DFT results

At the r2SCAN+rVV10 level, a C6H4AgN5(122) slab (P-1) (AgCN5H3 termination above C5H, from the bulk band edges) shows a surface ionization potential of 5.86 eV.
At the r2SCAN+U+rVV10 level, a CsNiBr3(10-11) slab (P63/mmc) (0.5 Br (out of 2 Br) termination above a half layer of Ni, 1.5 Br (out of 2 Br) and CsBr, from the bulk band edges) shows a surface ionization potential of 7.03 eV.
At the SOGGA level, a Fe2HfF8(110) slab (I-42m) (d_slab = 7.0 Å) shows a surface ionization potential of 5.50 eV.
At the r2SCAN+rVV10 level, the (100) surface of Sr2SeS (P4/mmm) (ending in half a plane of SrSe over SrS, from the bulk band edges) shows a surface ionization potential of 5.05 eV.
According to DFT-r2SCAN, a monazite-type LaVO4(011) slab (O termination above O and LaV, from the bulk band edges) has a surface ionization potential of 7.51 eV.
According to DFT-r2SCAN, a monoclinic Sr2CdWO6(001) slab (a half layer of Sr termination above O, from the bulk band edges) has a surface ionization potential of 4.23 eV.
At the MS0 level, a Mg2CdS2Se(010) slab (Cmc21) (d_slab = 10.7 Å) shows a surface ionization potential of 6.39 eV.
According to DFT-PBEsol, a BaZnOS(11-20) slab (P3m1) (d_slab = 8.0 Å) has a surface ionization potential of 4.44 eV.
According to DFT-r2SCAN, the (10-10) surface of alpha-UO3 (P-3m1) has a surface ionization potential of 7.88 eV.
At the DFT-HSE06 level, a C6H4Cl3CsN2O3(110) slab (P21/m) (a half layer of H termination above 2 H, N, O, a half layer of H and OCl, from the bulk band edges) shows a surface ionization potential of 5.73 eV.
At the DFT-r2SCAN level, the (21-30) surface of K6MgO4 (P63mc) (ending in K over K (out of KMgO), K, half a plane of O, half a plane of O, 2 K, half a plane of O, MgO (out of KMgO) and K, from the bulk band edges) (remark: The ionisation energy lies outside the usual range, so it may be wrong) shows a surface ionization potential of 1.68 eV.
According to DFT-HSE06, a ZrAuIn(311) slab (F-43m) (a half layer of Au termination above In, from the bulk band edges) has a surface ionization potential of 4.57 eV.
At the DFT-r2SCAN level, the (010) face of CaAlO(BO3) (Ccc2) (O termination above Ca, from the bulk band edges) shows a surface ionization potential of 6.60 eV.
According to DFT-HSE06, a Rb2SnTe5(101) slab (I4/mcm) (a half layer of RbTe termination above Te, from the bulk band edges) has a surface ionization potential of 4.47 eV.
At the r2SCAN+rVV10 level, the (001) face of (SF3)(BF4) (P21/m) shows a surface ionization potential of 9.12 eV.
At the DFT-r2SCAN level, the (10-14) surface of smithsonite (ZnCO3) (R-3c) (ending in O over ZnCO, from the bulk band edges) shows a surface ionization potential of 7.34 eV.